Calculated properties

Cu2TlTe2 in I4/mmm, #139 by MACE-MPA-0 (machine-learned potential) => conventional cell volume 256.3 Å³, number of atoms in the cell 10, volume per atom 25.63 Å³
gold(III) phosphate (AuPO4) in C2/c, #15 by rVV10 (remark: doubtful: it relaxed to a cell whose proportions differ from the given one's by over 8%) => conventional cell volume 338.7 Å³, number of atoms in the cell 24
Hf3In2Ga in P-1 by r²SCAN => conventional cell volume 500.9 Å³, number of formula units Z 4
TiSiN2O in P2_1, #4 by r²SCAN => conventional cell volume (10 atoms) 140.4 Å³, volume per atom 14.04 Å³